DFT results

Within r2SCAN+D3(BJ), ordered WReS3.5Se0.5 (space group P3m1, trigonal) is found to have a lowest optical phonon at the zone centre (negative if imaginary) of 17.57 cm⁻¹.
Within r²SCAN, ordered GdMg1.5Cd0.5 (space group P6_3/mmc, hexagonal) is found to have a bulk modulus of 46 GPa.
Within HSE06 with spin–orbit coupling, electron transport in TaGaSr4O8 (space group Cmmm, orthorhombic) is found to have a Seebeck coefficient at 900 K (doping 1e+18 per cm³) of -716 μV/K, a Seebeck coefficient at 900 K (doping 1e+19 per cm³) of -518 μV/K, a Seebeck coefficient at 900 K (doping 1e+20 per cm³) of -323 μV/K and a Seebeck coefficient at 900 K (doping 1e+21 per cm³) of -152 μV/K.
Within r²SCAN, ordered Cs0.75Rb0.25RaBiTeO6 (space group P-42m, tetragonal) is found to have a net magnetic moment of 0.00 μB/atom.
Within r2SCAN with spin–orbit coupling, AuAgK2H6 (space group I4/mmm, tetragonal) is found to have a valence spin splitting of 0.00 meV, a valence spin splitting coefficient α of 0.00 eV Å, a conduction spin splitting of 0.00 meV and a conduction spin splitting coefficient α of 0.00 eV Å.
Within Boltzmann equation in r2SCAN+rVV10, TlYP2Se6 (space group P21) is found to have a share of the lattice thermal conductivity that is tunnelling between modes at 300 K by the Boltzmann equation in r2SCAN of 14.73 %, a ratio of the best direction's lattice thermal conductivity to the worst's at 300 K by the Boltzmann equation in r2SCAN of 1.79, a lattice thermal conductivity in its worst direction at 300 K by the Boltzmann equation in r2SCAN of 0.48 W/(m K), a mean width of the phonons, as a share of their frequency, at 300 K by the Boltzmann equation in r2SCAN of 2.24 % and a mean lattice thermal conductivity at 300 K by the Boltzmann equation in r2SCAN of 0.72 W/(m K).
Within r²SCAN, Pd2TlRbCs2S4 (space group Cm, monoclinic) is found to have a volume of 28.3 Å³/atom.
Within r2SCAN+rVV10, 3C-Ag(111) on a cubic CaO(100) substrate (remark: this method failed a lab check: work of separation) is found to have a work of separation of 0.737 J/m².
Y2AsTe (space group R3m, rhombohedral) was studied in SCAN+rVV10, where its volume equals 26.8 Å³/atom.
Within r²SCAN, AlIrRuCr (space group F-43m, cubic) is found to have an electrons per atom (filled shells, Cr 3d) of 4.8, a band centre from the valence band top (filled shells, Cr 3d) of -2.46 eV, an electrons per atom (filled shells, Ru 4d) of 7.5, a band centre from the valence band top (filled shells, Ru 4d) of -2.83 eV, an electrons per atom (filled shells, Ir 5d) of 8.0 and a band centre from the valence band top (filled shells, Ir 5d) of -3.66 eV.
cubic LaS(100) on a cubic GaAs(110) substrate was studied in r2SCAN+rVV10, where its shortest distance across equals 2.87 Å and its interface dipole equals -2.61 eV.
Within r²SCAN, TiZn2Ge (space group P4/mmm) is found to have a formation energy of -0.31 eV/atom.
A missing selenium atom (V_Se) in ordered AgAlSe1.5S0.5 (space group C2, monoclinic) (2a site (0, 0.71, 0), most favorable growth conditions for the defect) was studied in r2SCAN with HSE06 band edges, where its formation energy with Fermi level in mid gap equals 2.17 eV.
ZrCu2BaS4 (space group I222, orthorhombic) was studied in r²SCAN (remark: signs depend on the cell's orientation), where its second-harmonic coefficient (d14) equals -16.7 pm/V.
Mg2ZrSn (space group P4/nmm) was studied in r2SCAN, from the optical spectrum, where its plasma energy of the free electrons equals 4.80 eV.
Within the bands' velocities (r2SCAN, with PBEsol's spin-orbit correction), ReMo2WK2O12 (space group R-3m, rhombohedral) (spin-orbit: if heavy) is found to have a plasma energy in r2SCAN, with any correction for spin-orbit coupling of 3.49 eV.